trigonal TiFeAsO6 in P-31c, trigonal; r²SCAN+U; net magnetic moment μ: 0.00 μ_B/atom